Compound  Symmetry  Theory  Remark  Result
germanium disulfide  P42/nmc, tetragonal  r2SCAN + SOC  -  undoped Seebeck coefficient (900 K) -472 μV/K
Cu2HgSSnTe3  Cm, monoclinic  r2SCAN + SOC  The undoped crystal's own electrons and holes change the coefficient by 10 μV/K or more up to 10²⁰ per cm³ at 300 K, up to 10²⁰ at 600 K and up to 10²⁰ at 900 K, and the second set's often at heavier doping and lower temperature too. Those values, of which some even have their sign reversed, hang on the overlap, and on giving electrons and holes the same relaxation time. r2SCAN can close a real gap. HSE06 gives these bands a gap of 0.25 eV  undoped Seebeck coefficient (300 K) 4 μV/K; undoped Seebeck coefficient (600 K) -11 μV/K; undoped Seebeck coefficient (900 K) -23 μV/K
Sr3Sc2Bi4  C2/m  r2SCAN + SOC  The undoped crystal's own electrons and holes change the coefficient by 10 μV/K or more up to 10¹⁸ per cm³ at 300 K, up to 10²⁰ at 600 K and up to 10²⁰ at 900 K, and the second set's often at heavier doping and lower temperature too. Those values hang on the gap, and on giving electrons and holes the same relaxation time. r2SCAN usually makes a gap too narrow  undoped Seebeck coefficient (third, 900 K) 27 μV/K
Mg2N6Ta2Ti  C2/m, monoclinic  HSE06 + SOC  -  undoped Seebeck coefficient (900 K) -41 μV/K
Cu2Se3Zr  C2/m, monoclinic  r2SCAN + SOC  The undoped crystal's own electrons and holes change the coefficient by 10 μV/K or more up to 10¹⁸ per cm³ at 600 K and up to 10¹⁹ at 900 K, and the second set's often at heavier doping and lower temperature too. Those values, of which some even have their sign reversed, hang on the gap, and on giving electrons and holes the same relaxation time. r2SCAN usually makes a gap too narrow  undoped Seebeck coefficient (third, 300 K) 311 μV/K; undoped Seebeck coefficient (third, 600 K) 120 μV/K
MgS4Ta2  Imm2, orthorhombic  HSE06 + SOC  -  undoped Seebeck coefficient (300 K) -121 μV/K; undoped Seebeck coefficient (600 K) -82 μV/K; undoped Seebeck coefficient (900 K) -56 μV/K
Cu2ZnIn2S5  Cm  HSE06 + SOC  -  undoped Seebeck coefficient (600 K) -598 μV/K; undoped Seebeck coefficient (900 K) -418 μV/K
PdGeS  Pca21  r2SCAN + SOC  The undoped crystal's own electrons and holes change the coefficient by 10 μV/K or more up to 10¹⁸ per cm³ at 300 K, up to 10¹⁹ at 600 K and up to 10²⁰ at 900 K, and the second set's often at heavier doping and lower temperature too. Those values, of which some even have their sign reversed, hang on the gap, and on giving electrons and holes the same relaxation time. r2SCAN usually makes a gap too narrow. HSE06 gives these bands a gap of 0.46 eV  undoped Seebeck coefficient (c, 300 K) -356 μV/K; undoped Seebeck coefficient (c, 600 K) -211 μV/K; undoped Seebeck coefficient (c, 900 K) -159 μV/K